Computed values

formula & symmetry & theory & result \\
\hline
lithium niobium silicide LiNbSi2 & I4/mmm, No. 139 & PBEsol, harmonic & upper bound over lower bound of the lowest phononic bandgap from DFT-PBEsol (taken as 1 without a gap) 1.3; E_ZPE from PBEsol phonons 54.5 meV atom⁻¹; vibrational contribution to the entropy at T = 298 K from DFT-PBEsol 83.2 J/(mol K) \\
α-Pd3Nb & - & GGA-PBEsol & lowest Γ-point phonon frequency excluding acoustic modes (imaginary reported as negative) 154.9 cm^-1; mean coefficient of linear thermal expansion at room temperature 8.904 ×10⁻⁶ K⁻¹; CTE perpendicular to c at room temperature 7.477 ×10⁻⁶ K⁻¹; linear expansion coefficient α_∥c at room temperature 11.76 ×10⁻⁶ K⁻¹; Grüneisen coefficient at a temperature of 300 K 2.288; heat capacity C_p at room temperature 98.12 J/(mol K) \\
Sc3Li10TeBr17 & I-4c2, No. 120 & r²SCAN, harmonic & zero-point energy (r2SCAN) 26.3 meV atom⁻¹; vibrational entropy S_vib at 298 K (r2SCAN) 1228 J/(mol K) \\
scandium niobium gallium silicide ScNb4GaSi3 & P-1, No. 2 & PBEsol, quasi-harmonic to first order, at constant pressure, with the electrons' part, if any & heat capacity at constant pressure at 300 K by PBEsol 201.6 J/(mol K) \\
L10 PdCu & P4/mmm, No. 123 & PET-OMAD-S (machine-learned potential) & mean coefficient of linear thermal expansion at room temperature 14.23 ×10⁻⁶ K⁻¹; Grüneisen coefficient at a temperature of 300 K 2.368; heat capacity C_p at room temperature 48.80 J/(mol K); entropy at 298.15 K 70.22 J/(mol K) \\
Sr3NBi & Pm-3m, No. 221 & GGA-PBEsol & lowest Γ-point phonon frequency excluding acoustic modes (imaginary reported as negative) 68.93 cm^-1; mean coefficient of linear thermal expansion at room temperature 13.47 ×10⁻⁶ K⁻¹; Grüneisen coefficient at a temperature of 300 K 1.365; heat capacity C_p at room temperature 120.20 J/(mol K); entropy at 298.15 K 202.65 J/(mol K) \\
Ba2BiF & Cmcm & PET-MAD, harmonic (on a structure that the potential relaxed and DFT didn't) & ω_upper/ω_lower of the lowest phonon gap (MLIP, 1 if none) 1.22; vibrational zero-point energy calculated with a machine learning force field 20.8 meV atom⁻¹; MLIP vibrational entropy S_vib at 298 K 181.2 J/(mol K); constant-volume heat capacity C_V at 298 K (MLIP, harmonic approximation) 96.4 J/(mol K) \\
gallium tantalum oxide GaTaO4 & Pc, No. 7 & r²SCAN, harmonic, at constant volume & harmonic phonon specific heat C_ph at 298 K using the r2SCAN functional 108.6 J/(mol K) \\